Computed values

PET-OMat-S (machine-learned potential) predicts that WMnAl2O8 (Cmmm) has a volume of the unit cell (Z = 2) of 240.8 Å³.